Calculated properties

formula, space group, theory, result
monoclinic GeSiON₂, "P2₁, #4", r²SCAN, principal EFG component Vzz at the O site 10.7 ×10²¹ V/m²; (Vxx − Vyy)/Vzz at the O site 0.16; O quadrupolar coupling magnitude 6.62 MHz; highest O NQR frequency 1.98 MHz
SrPd2GaSn, P4/nmm, r²SCAN, principal EFG component Vzz at the Sr site -0.56 ×10²¹ V/m²; (Vxx − Vyy)/Vzz at the Sr site 0.00; Sr quadrupolar coupling magnitude 4.09 MHz; highest Sr NQR frequency 0.682 MHz; principal EFG component Vzz at the Ga site 3.10 ×10²¹ V/m²; (Vxx − Vyy)/Vzz at the Ga site 0.00
Tl2CaMgCl6, C2/m, r2SCAN+rVV10, principal EFG component Vzz at the Tl site -3.86 ×10²¹ V/m²; (Vxx − Vyy)/Vzz at the Tl site 0.24; principal EFG component Vzz at the Ca site 0.55 ×10²¹ V/m²; (Vxx − Vyy)/Vzz at the Ca site 0.50; Ca quadrupolar coupling magnitude 0.547 MHz; highest Ca NQR frequency 0.114 MHz
Y2MgMnO6, C2/m, r2SCAN+U, principal EFG component Vzz at the Mn site 1.28 ×10²¹ V/m²; (Vxx − Vyy)/Vzz at the Mn site 0.58; Mn quadrupolar coupling magnitude 10.2 MHz; highest Mn NQR frequency 2.90 MHz
β-VO(PO4), Pnma, r²SCAN, principal EFG component Vzz at the V site 1.54 ×10²¹ V/m²; (Vxx − Vyy)/Vzz at the V site 0.60; V quadrupolar coupling magnitude 1.94 MHz; highest V NQR frequency 0.400 MHz; principal EFG component Vzz at the P site 1.44 ×10²¹ V/m²; (Vxx − Vyy)/Vzz at the P site 0.63
Tl2Ac2HfS6, C2/m, r2SCAN+rVV10, principal EFG component Vzz at the Tl site -7.10 ×10²¹ V/m²; (Vxx − Vyy)/Vzz at the Tl site 0.19; principal EFG component Vzz at the Ac site 18.3 ×10²¹ V/m²; (Vxx − Vyy)/Vzz at the Ac site 0.35; principal EFG component Vzz at the Hf site 0.41 ×10²¹ V/m²; (Vxx − Vyy)/Vzz at the Hf site 0.28
YZr3Zn4, R-3m, r²SCAN, principal EFG component Vzz at the Y site 1.26 ×10²¹ V/m²; (Vxx − Vyy)/Vzz at the Y site 0.00
cubic Na₆(SO₄)₂ClF, "Fm3̄m, #225", r²SCAN, principal EFG component Vzz at the O site 13.5 ×10²¹ V/m²; (Vxx − Vyy)/Vzz at the O site 0.00; O quadrupolar coupling magnitude 8.36 MHz; highest O NQR frequency 2.51 MHz; principal EFG component Vzz at the F site 0.00 ×10²¹ V/m²
tetragonal CaNi₂Sb₂, "I4/mmm, #139", r²SCAN, principal EFG component Vzz at the Ca site -0.49 ×10²¹ V/m²; (Vxx − Vyy)/Vzz at the Ca site 0.00; Ca quadrupolar coupling magnitude 0.484 MHz; highest Ca NQR frequency 0.104 MHz; principal EFG component Vzz at the Ni site 0.98 ×10²¹ V/m²; (Vxx − Vyy)/Vzz at the Ni site 0.00
orthorhombic Ac₂Ni₂In, "Cmmm, #65", r²SCAN, principal EFG component Vzz at the In site -5.29 ×10²¹ V/m²; (Vxx − Vyy)/Vzz at the In site 0.42; In quadrupolar coupling magnitude 98.8 MHz; highest In NQR frequency 16.2 MHz
monoclinic Ca₈Mg₅Fe₂Si₁₆O₄₈, "C2, #5", r2SCAN+U, principal EFG component Vzz at the Fe site -4.09 ×10²¹ V/m²; (Vxx − Vyy)/Vzz at the Fe site 0.88
CsAgAl2Cl8, P-3, r2SCAN+rVV10, principal EFG component Vzz at the Cs site 1.43 ×10²¹ V/m²; (Vxx − Vyy)/Vzz at the Cs site 0.00; Cs quadrupolar coupling magnitude 0.119 MHz; highest Cs NQR frequency 0.025 MHz; principal EFG component Vzz at the Ag site -0.58 ×10²¹ V/m²; (Vxx − Vyy)/Vzz at the Ag site 0.00
tetragonal LaRuPdGe₂, "I4̄m2, #119", r²SCAN, principal EFG component Vzz at the Ge site -6.35 ×10²¹ V/m²; (Vxx − Vyy)/Vzz at the Ge site 0.92; Ge quadrupolar coupling magnitude 30.1 MHz; highest Ge NQR frequency 4.66 MHz
hexagonal ScAl₃, "P6₃/mmc, #194", r²SCAN, principal EFG component Vzz at the Sc site 1.32 ×10²¹ V/m²; (Vxx − Vyy)/Vzz at the Sc site 0.00; Sc quadrupolar coupling magnitude 7.04 MHz; highest Sc NQR frequency 1.51 MHz; principal EFG component Vzz at the Al site -0.68 ×10²¹ V/m²; (Vxx − Vyy)/Vzz at the Al site 0.15
CsAm2Cl8, C2/m, r2SCAN+rVV10, principal EFG component Vzz at the Cs site 1.62 ×10²¹ V/m²; (Vxx − Vyy)/Vzz at the Cs site 0.65; Cs quadrupolar coupling magnitude 0.134 MHz; highest Cs NQR frequency 0.027 MHz
Ni5GeP2, Immm, r²SCAN, principal EFG component Vzz at the Ge site 4.57 ×10²¹ V/m²; (Vxx − Vyy)/Vzz at the Ge site 0.48; Ge quadrupolar coupling magnitude 21.7 MHz; highest Ge NQR frequency 3.55 MHz; principal EFG component Vzz at the P site -3.88 ×10²¹ V/m²; (Vxx − Vyy)/Vzz at the P site 0.29